DFT results

When tetragonal CaRu$_{2}$P$_{2}$ (space group I4/mmm) is calculated with PBEsol, the unit cell volume (10 atoms) is 156.6 Å³.
We ran r2SCAN+D3(BJ)-ATM+SOC on tetragonal Ti$_{4}$IrAg (space group P4/mmm) and found that its unit cell volume is 96.69 Å³ and its number of atoms in the cell is 6.
We ran PBEsol on Ti3W3SiGe2 (space group P-62m) and found that its conventional cell volume (Z = 1) is 138.0 Å³.
We ran SevenNet-0 (machine-learned potential) on monoclinic Sr$_{2}$ScBiO$_{6}$ (space group P2$_{1}$/c) and found that its volume of the unit cell is 287.1 Å³ and its number of formula units Z is 2.
When orthorhombic Sc$_{2}$YAlN$_{4}$ (space group Pmmm) is calculated with PET-OMAD-S (machine-learned potential), the unit cell volume (8 atoms) is 90.33 Å³ and the volume per atom is 11.29 Å³.
When Sc2CrHfS6 (space group R3) is calculated with r2SCAN, the cell volume V (hexagonal axes) is 616.2 Å³, the number of formula units Z is 3 and the volume per atom is 20.54 Å³.
When tetragonal NbCo$_{2}$Si$_{2}$ (space group I4/mmm) is calculated with r2SCAN, the unit cell volume is 125.7 Å³, the number of atoms in the cell is 10 and the volume per atom is 12.57 Å³.
When O1-NiO2 (space group P-3m1) is calculated with r2SCAN+rVV10, the unit cell volume (3 atoms) is 28.86 Å³.
When ZnO (space group F-43m) is calculated with PBEsol, the unit-cell volume is 94.77 Å³ and the number of atoms in the cell is 8.
We ran PBEsol on orthorhombic MoPtNi$_{2}$ (space group Pmm2) and found that its volume of the unit cell is 50.83 Å³, its number of atoms in the cell is 4 and its volume per atom is 12.71 Å³.
We ran HSE06 on Ti5Ni3 (space group P4/mmm) and found that its conventional cell volume (Z = 1) is 113.8 Å³.
We ran r2SCAN+U on monoclinic Li$_{5}$Fe$_{2}$O$_{8}$ (space group P2) and found that its unit cell volume is 131.1 Å³, its number of formula units Z is 1 and its volume per atom is 8.740 Å³.
When K2NaBi (space group Fm-3m) is calculated with r2SCAN+rVV10, the unit cell volume (16 atoms) is 591.7 Å³.
When Nb$_{2}$Ni$_{3}$Si Laves phase is calculated with PBEsol, the unit cell volume (Z = 2) is 152.1 Å³ and the volume per atom is 12.68 Å³.
When monoclinic ordered Sc$_{0.25}$In$_{0.5}$Ga$_{0.25}$N (space group C2/m) is calculated with r2SCAN, the cell volume (16 atoms) is 185.8 Å³ and the volume per atom is 11.61 Å³.
When trigonal MoSiP$_{2}$S (space group P3m1) is calculated with r2SCAN+rVV10, the unit cell volume is 91.70 Å³ and the number of formula units Z is 1.
When cubic LaPt$_{3}$ (space group Pm$\bar{3}$m) is calculated with PBEsol, the volume of the conventional unit cell is 72.34 Å³, the number of formula units Z is 1 and the volume per atom is 18.09 Å³.
When tetragonal Cr$_{5}$FeIr$_{2}$N$_{2}$ (space group I4/mmm) is calculated with PET-OMat-S (machine-learned potential), the unit cell volume (20 atoms) is 220.9 Å³.
When L12 NiPt$_{3}$ is calculated with r2SCAN, the unit-cell volume (Z = 1) is 57.12 Å³.
We ran r2SCAN on Ta2NbMoP4 (space group #156) and found that its volume of the conventional unit cell (Z = 1) is 123.9 Å³.
When orthorhombic Be(OH)F (space group Pmn2$_{1}$) is calculated with r2SCAN, the unit cell volume is 65.52 Å³ and the number of atoms in the cell is 8.
When L12 FeNi$_{3}$ is calculated with HSE06, the unit-cell volume (Z = 1) is 45.00 Å³.
We ran MACE-MPA-0 (machine-learned potential) on orthorhombic Au$_{6}$Ag$_{5}$ (space group Immm) and found that its volume of the conventional unit cell is 418.6 Å³ and its number of atoms in the cell is 22.
When trigonal WNiAl$_{10}$ (space group P312) is calculated with PBEsol, the cell volume is 179.4 Å³, the number of atoms in the cell is 12 and the volume per atom is 14.95 Å³.